Computed values

At the PET-MAD-S 1.6 (machine-learned potential) level, PbSi2N4 [Pm] shows a volume of the conventional unit cell (14 atoms) of 172.8 Å³.

According to HSE06, Nb2RuAg [P4/mmm] has a unit cell volume (Z = 1) of 64.50 Å³ and a volume per atom of 16.12 Å³.

According to r2SCAN, Cu2Al2SeS3 [Pm] has a unit cell volume (8 atoms) of 195.0 Å³.

At the rSCAN level, half-Heusler LiCdP [F-43m] shows a unit-cell volume (Z = 4) of 226.2 Å³.

According to PBEsol, MnFe2SiGe [Pmma] has a conventional cell volume (Z = 2) of 122.7 Å³ and a volume per atom of 12.27 Å³.

At the r2SCAN level, In2GaAlSb4 [Cm] shows a cell volume V of 514.4 Å³, a number of formula units Z of 2 and a volume per atom of 32.15 Å³.

According to PBE, TiSnO4 [I-4m2] has a unit cell volume (12 atoms) of 156.9 Å³.

According to LDA, Sc2SeTe2 [R-3m] has a unit cell volume (hexagonal axes, Z = 3) of 379.4 Å³.